According to DFT (r2SCAN), BCaPd₃ (Cmcm) has a reflectivity (450 nm) of 50 %, a reflectivity (550 nm) of 57 %, a reflectivity (633 nm) of 54 % and a reflectivity (650 nm) of 53 %.
At the DFT (r2SCAN) level, Mg substituting for Na (site 1 of 2) in NaSe2 (I-42d) (1 in 16) shows a calculated energy separation between the highest filled and lowest empty states of 0.000 eV.
According to DFT (r2SCAN), Ta2Au2In (I4/mmm) has a cell volume per atom of 19 Å^3/atom.
According to DFT (r2SCAN), GeInNbO₆ (P4₂nm) (remark: signs depend on the cell's orientation) has an e15 of 0.58 C/m2, an e31 of 0.52 C/m2 and an e33 of 0.49 C/m2.
According to r2SCAN+rVV10, CdHg₃Te₄ (P4̄3m) has a DOS(EF) of 0.002 per eV per atom.
At the r2SCAN+rVV10 level, GaSe (0001) [P6̄m2] covered by Ti (0001) [P6₃/mmc] shows a d_min (film–substrate) of 2.37 Å and an interface dipole of -0.53 eV.
At the DFT (r2SCAN) level, Mo₄W (C2/m) shows a stiffness matrix element C11 of 442 GPa, a stiffness matrix element C12 of 194 GPa, a stiffness matrix element C13 of 212 GPa, a stiffness matrix element C22 of 452 GPa, a stiffness matrix element C23 of 199 GPa and a stiffness matrix element C33 of 439 GPa.
According to RPA+ on HSE06's orbitals, Pd migration by the interstitial mechanism in GeO2 (α-quartz, charge +2) (remark: this method missed its lab check) has a ΔEm ([0 0 1] direction) of 0.90 eV.
At the r2SCAN+U level, Be₂Cl₆Co (C2/c) shows a cell volume per atom of 23 Å^3/atom.
At the r2SCAN+rVV10 level, Mg (0001) [P6₃/mmc] covered by YB₆ (111) [Pm3̄m] shows a work of interfacial separation of 1.28 J/m^2, a d_min (film–substrate) of 2.33 Å and a contact potential difference Φ(film) − Φ(substrate) of 0.521 eV.
According to r2SCAN+rVV10, glassy germanium-tellurium-selenium-sulfur (32 at.% Ge, 50 at.% Te, 13 at.% Se and 5 at.% S) (remark: a learned potential made the glass) has an average Ge Born effective charge Z* of 2.23 e, an average S Born effective charge Z* of -2.12 e, an average Se Born effective charge Z* of -1.82 e and an average Te Born effective charge Z* of -0.74 e.
According to r2SCAN+rVV10 and r2SCAN, SrAg2TeSe (P3m1) has a strongest IR peak position of 132 1/cm, an integrated IR intensity (strongest peak) of 378 km/mol, a total infrared intensity of 681 km/mol and a wavenumber of the highest-lying longitudinal polar phonon of 178 1/cm.
According to DFT (LDA), AgCuSn₂ (P4/mmm) has a formation enthalpy of 0.2 eV per atom.
According to DFT (r2SCAN), Rb2YAcO4 (P2/m) has a mean Rb Bader volume of 24.9 Å3, a mean Y Bader volume of 13.4 Å3, a mean Ac Bader volume of 22.0 Å3 and a mean O Bader volume of 17.1 Å3.
According to DFT (r2SCAN), CaO₁₁Ta₄ (P6₃22) (remark: signs depend on the cell's orientation) has a Pockels tensor component r41 (electronic part) of 0.00 pm/V.
At the DD-r2SCANH with spin-orbit coupling level, AsInO₃ (Pnma) shows a calculated bandgap energy of 4.1 eV.
According to DFT (r2SCAN), the 121Sb Mössbauer resonance in Co₆La₁₂Sb (Im3̄) has a Sb isomer shift relative to InSb of 0.88 mm/s, a nuclear quadrupole coupling constant of antimony of -0.04 mm/s, a main component Vzz of the EFG tensor at Sb of 0.099 ×10²¹ V/m² and a ηQ(Sb) of 0.35.
According to r2SCAN+rVV10, AuCl₆CuK₂ (I4/mmm) has a cell volume per atom of 25 Å^3/atom.
According to r2SCAN+rVV10, C7H16N2O9 (P21212) has a number of 2p electrons per carbon atom in filled states of 2.4, an occupied C 2p band center relative to the valence band maximum of -5.33 eV, a number of 1s electrons per hydrogen atom in filled states of 0.6, an occupied H 1s band center relative to the valence band maximum of -6.14 eV, a number of 2p electrons per oxygen atom in filled states of 4.7 and an occupied O 2p band center relative to the valence band maximum of -3.45 eV.
According to DFT (r2SCAN), LiNbO3-type zinc metastannate (R3c) has a formation enthalpy of -1.7 eV per atom.
According to DFT (r2SCAN), LaN₄ReSr (P2₁/m) has a cell volume per atom of 18 Å^3/atom.
At the r2SCAN+rVV10 with HSE06 band edges level, an Al₂O₃ (100) [C2/m]/InGaN₂ (100) [Pmc2₁] [wurtzite (11-20)] junction shows a barrier height for holes going from the film to the substrate of -1.37 eV and a barrier height for electrons going from the substrate to the film of 3.67 eV.
At the r2SCAN+rVV10 level, Tl2InI3 (Immm) shows a calculated bandgap energy of 1.8 eV.
According to PBEsol+D3(BJ), a nanosheet of Al₂Mg₂Se₃Te₂ (P3̄m1) (1-layer-thick film) has a cleaving energy of 0.5 J/m^2.